DFT results

HSE06 gives the V_Po⁰ defect (1-fold site) in triclinic PoS [P1, No. 1] (S-rich limit, 24-atom supercell) (remark: doubtful: it includes the strain energy of another functional's geometry) a defect formation enthalpy ΔHf of 1.80 eV.
r2SCAN gives the V_N⁰ defect in orthorhombic ThNb₂N₄ [Cmcm, No. 63] (in the nitrogen-rich limit) a defect formation enthalpy ΔHf of 2.84 eV.
r2SCAN predicts that the V_Zr⁰ defect in hexagonal Zr₉Mo₄Fe [P6₃/mmc, No. 194] (12k site at (0.2, 0.4, 0.06), Zr-rich conditions) (remark: ends as Fe on Zr's site beside a vacancy of Fe) has a defect formation enthalpy ΔHf of 1.58 eV.
r2SCAN predicts that the V_C⁰ defect (site 1 of 5) in monoclinic Si₇C₅ [Pm, No. 6] (Si-rich limit, 48-atom supercell) has a defect formation enthalpy ΔHf of 2.05 eV.
r2SCAN predicts that the V_Sn⁰ defect in tetragonal TiSnO₄ [I4₁md, No. 109] (in the tin-rich limit) has a defect formation enthalpy ΔHf of 9.51 eV.
vdW-DF2 gives the V_Pd⁰ defect in orthorhombic RbPdCuF₅ [Imma, No. 74] (32-atom host supercell, chemical potentials taken from the elemental phases) (remark: doubtful: it includes the strain energy of another functional's geometry) a defect formation enthalpy ΔHf of 2.28 eV.
PET-OMat-S (machine-learned potential) predicts that the Ni_B⁰ defect in trigonal LaNi₃GaB [P3̄1m, No. 162] (36-atom host supercell, chemical potentials taken from the elemental phases) has a defect formation enthalpy ΔHf of 2.00 eV.
r²SCAN+rVV10 gives the V_Mo⁰ defect in cubic MoSI [F4̄3m, No. 216] (in the molybdenum-rich limit) a defect formation enthalpy ΔHf of 2.18 eV.
r2SCAN predicts that a neutral Au vacancy in Ta14AuS2 [R-3] (Au-rich) (remark: ends as Ta on Au's site beside a vacancy of Ta) has a defect formation enthalpy ΔHf of 3.86 eV.
r2SCAN gives the V_O⁰ defect in rhombohedral K₇Nb₈O₂₄ [R3m, No. 160] (in the oxygen-rich limit) a defect formation enthalpy ΔHf of -0.19 eV.
r2SCAN predicts that the Zr_Hf⁰ defect in cubic Hf₃ZrN [Pm3̄m, No. 221] (35-atom host supercell, chemical potentials taken from the elemental phases) has a defect formation enthalpy ΔHf of -0.06 eV.
optB88-vdW predicts that the V_Rh⁰ defect in tetragonal Mg₄RhGa [I4/mcm, No. 140] (24-atom host supercell, chemical potentials taken from the elemental phases) (remark: doubtful: it includes the strain energy of another functional's geometry) has a defect formation enthalpy ΔHf of 2.06 eV.
r2SCAN gives the V_Li⁰ defect in tetragonal Li₇O₂Br₂Cl [I4/mmm, No. 139] (in the lithium-rich limit) a defect formation enthalpy ΔHf of 3.91 eV.
r²SCAN+SOC gives the Ruᵢ⁰ defect in cubic TaRu₃B [Pm3̄m, No. 221] (40-atom host supercell, chemical potentials taken from the elemental phases) (remark: doubtful: it includes the strain energy of another functional's geometry) a defect formation enthalpy ΔHf of 3.94 eV.
PET-OMat-S (machine-learned potential) predicts that the V_In⁰ defect in tetragonal InGaAl₂N₄ [I4̄2m, No. 121] (40-atom host supercell, chemical potentials taken from the elemental phases) has a defect formation enthalpy ΔHf of 5.76 eV.
r2SCAN gives the V_Ta⁰ defect in β-Ta [P4₂/mnm, No. 136] (under Ta-rich conditions, 8i site with fractional coordinates 0.07, 0.74, 0) a defect formation enthalpy ΔHf of 3.28 eV. Experiment gives Ta (bcc, Im-3m) a vacancy formation energy of 3.1 eV (quenched resistivity).
r²SCAN+SOC gives a neutral Ir vacancy in LaIrAl6 [P4/mmm] (32-atom cell, from the pure elements) a defect formation enthalpy ΔHf of 3.73 eV.
LDA predicts that a neutral Rh-on-Cu antisite in RhPdCuIn [F-43m] (32-atom cell, from the pure elements) (remark: doubtful) has a defect formation enthalpy ΔHf of 1.12 eV.
WC gives a neutral Pt vacancy (4-fold site) in Y2MnPt3Si4 [P-4m2] (30-atom cell, from the pure elements) (remark: doubtful: it includes the strain energy of another functional's geometry) a defect formation enthalpy ΔHf of 3.25 eV.
r2SCAN predicts that the V_Zn⁰ defect in cubic CdZn₇Se₈ [F4̄3m, No. 216] (in the zinc-rich limit) has a defect formation enthalpy ΔHf of 3.70 eV.
PET-OMAD-S (machine-learned potential) gives the V_Ir⁰ defect in tetragonal ZrTaIr₂ [P4/mmm, No. 123] (32-atom host supercell, chemical potentials taken from the elemental phases) a defect formation enthalpy ΔHf of 2.81 eV.
PET-OMAD-S (machine-learned potential) gives the V_Sc⁰ defect (3-fold site) in orthorhombic Sc₃Si [Pnma, No. 62] (Sc-rich limit, 32-atom supercell) a defect formation enthalpy ΔHf of 2.14 eV.
r2SCAN predicts that the Si_Au⁰ defect in hexagonal Mn₄AuSiC₂ [P6̄m2, No. 187] (32-atom host supercell, chemical potentials taken from the elemental phases) has a defect formation enthalpy ΔHf of 0.44 eV.
OFR2 predicts that the Mo_Re⁰ defect (next to 6 S) in monoclinic MoReS₃Se [Cm, No. 8] (24-atom host supercell, chemical potentials taken from the elemental phases) (remark: doubtful: it includes the strain energy of another functional's geometry) has a defect formation enthalpy ΔHf of -1.83 eV.
PET-MAD-S 1.6 (machine-learned potential) predicts that a neutral Zn-on-Cu antisite in Mg2Cu3Zn [P63/mmc] (36-atom cell, from the pure elements) has a defect formation enthalpy ΔHf of -0.16 eV.
PBEsol predicts that the V_Cu⁰ defect (next to 6 Ca and 3 Mg) in trigonal CaMgCu [P31m, No. 157] (27-atom host supercell, chemical potentials taken from the elemental phases) has a defect formation enthalpy ΔHf of 0.32 eV.
r2SCAN gives the V_Zn⁰ defect (site 1 of 2) in tetragonal MgCdZn₂O₄ [I4̄, No. 82] (32-atom host supercell, chemical potentials taken from the elemental phases) a defect formation enthalpy ΔHf of 6.11 eV.
r2SCAN predicts that the V_Ag⁰ defect in tetragonal SrAgTeF [P4/nmm, No. 129] (in the silver-rich limit) has a defect formation enthalpy ΔHf of 0.63 eV.
r²SCAN+rVV10 predicts that a neutral In vacancy in AgInTe2 [I-42d] (In-rich) has a defect formation enthalpy ΔHf of 2.76 eV.
r²SCAN+rVV10 gives the V_Se⁰ defect in 2H-WSe₂ [P6₃/mmc, No. 194] (in the selenium-rich limit) a defect formation enthalpy ΔHf of 3.10 eV.
optB88-vdW predicts that the V_Hg⁰ defect (site 2 of 3) in monoclinic Hg₃Zn₃SeTe₅ [Pm, No. 6] (24-atom host supercell, chemical potentials taken from the elemental phases) (remark: doubtful: it includes the strain energy of another functional's geometry) has a defect formation enthalpy ΔHf of 0.68 eV.
HSE06 gives a neutral Sn-on-Te antisite (next to 2 Mg, 3 Pb and 1 Sn) in MgPb3Sn2Te6 [P-1] (36-atom cell, from the pure elements) (remark: doubtful: it includes the strain energy of another functional's geometry) a defect formation enthalpy ΔHf of 2.54 eV.